Calculated properties

[PBE] Si, at p = 6 GPa: thermodynamic Grüneisen parameter γth at room temperature = 0.223, constant-pressure heat capacity at room temperature = 19.55 J/(mol K), entropy at 298.15 K = 19.09 J/(mol K) [measured: Si (Fd-3m) at ambient pressure: Grüneisen parameter = 0.44 (298 K, heat capacity taken from Debye model, expansion and bulk modulus), heat capacity = 19.9 J/(mol K) (300 K, crystalline); Si (diamond, Fd-3m) at ambient pressure: standard entropy = 18.8 J/(mol K) (298 K)]